Computed values

- Sc3Zr2TiCo6 (Cmmm), +1.2% biaxial strain parallel to (001): DFT-r2SCAN (remark: doubtful) first-shell Ti bond distance (max.) 2.690 Å